First-principles data

When WFe5 (P4/mmm, No. 123) is calculated with r2SCAN, the conventional cell volume is 73.50 Å³ and the number of formula units Z is 1.
We ran LDA on Re3Ga (Cmcm, No. 63) and found that its unit cell volume is 230.5 Å³ and its number of formula units Z is 4.
We ran r2SCAN on PdPtSn8 (C222, No. 21) and found that its unit cell volume is 481.0 Å³, its number of atoms in the cell is 20 and its volume per atom is 24.05 Å³.
We ran PET-OMat-S (machine-learned potential) on zinc oxide (F-43m, No. 216) and found that its cell volume V is 99.17 Å³ and its number of atoms in the cell is 8.
When Ta2Cd (I4/mmm, No. 139) is calculated with SOGGA, the unit cell volume (Z = 2) is 110.0 Å³ and the volume per atom is 18.34 Å³.
When indium tantalate (Pbcn, No. 60) is calculated with r2SCAN, the unit cell volume is 286.1 Å³ and the number of formula units Z is 4.
When GaBP2 (R3m, No. 160) is calculated with MACE-MPA-0 (machine-learned potential), the cell volume (hexagonal axes) is 190.1 Å³ and the number of formula units Z is 3.
When Cs3RbK4Br8 (R-3m) is calculated with r2SCAN+rVV10, the conventional cell volume (hexagonal axes, 48 atoms) is 1915 Å³.
We ran r2SCAN+U on BaMn3O4 (Pmn21, No. 31) and found that its unit cell volume is 246.4 Å³ and its number of atoms in the cell is 16.
When BaLa2Fe (R3m, No. 160) is calculated with PBEsol, the unit cell volume (hexagonal axes, Z = 3) is 401.9 Å³.
We ran r2SCAN+U on Li2V5O12 (P1, No. 1) and found that its unit cell volume is 263.1 Å³, its number of formula units Z is 1 and its volume per atom is 13.85 Å³.
When Sc2Zn2Al (Immm, No. 71) is calculated with r2SCAN, the volume of the conventional unit cell (10 atoms) is 185.2 Å³.
When KNaSe (Pnma, No. 62) is calculated with r2SCAN+rVV10, the cell volume (12 atoms) is 328.6 Å³ and the volume per atom is 27.38 Å³.
We ran PBE on Co2Al5 (P63/mmc, No. 194) and found that its conventional cell volume is 387.2 Å³, its number of formula units Z is 4 and its volume per atom is 13.83 Å³.
We ran PBEsol on VAg (P4/nmm, No. 129) and found that its conventional cell volume (4 atoms) is 59.43 Å³.
When Li9SbAs2 (I4/mmm, No. 139) is calculated with HSE06, the volume of the unit cell is 364.1 Å³, the number of formula units Z is 2 and the volume per atom is 15.17 Å³.
We ran r2SCAN on BaSrIn2Se5 (Pbca, No. 61) and found that its cell volume V is 2177 Å³ and its number of formula units Z is 8.
We ran PET-MAD-S 1.6 (machine-learned potential) on Sc2In3AlN6 (Pmm2, No. 25) and found that its unit cell volume (Z = 1) is 137.6 Å³.
When NiCrTe4 (C2/m, No. 12) is calculated with r2SCAN+rVV10, the volume of the conventional unit cell is 297.5 Å³, the number of formula units Z is 2 and the volume per atom is 24.79 Å³.
We ran r2SCANh on barium antimonate (P-31m, No. 162) and found that its volume of the conventional unit cell (9 atoms) is 141.3 Å³.
We ran r2SCAN+rVV10 on ZnWN2 (R3m, No. 160) and found that its volume of the conventional unit cell (hexagonal axes) is 125.0 Å³ and its number of formula units Z is 3.
When rock-salt titanium nitride is calculated with rSCAN, the volume of the conventional unit cell (8 atoms) is 75.90 Å³ and the volume per atom is 9.487 Å³.
When Cd2ZnS2Te (Imm2, No. 44) is calculated with PBEsol, the unit cell volume (Z = 2) is 307.6 Å³ and the volume per atom is 25.64 Å³.
We ran r2SCAN on magnesium hexafluorosilicate (P312, No. 149) and found that its unit-cell volume (24 atoms) is 254.2 Å³.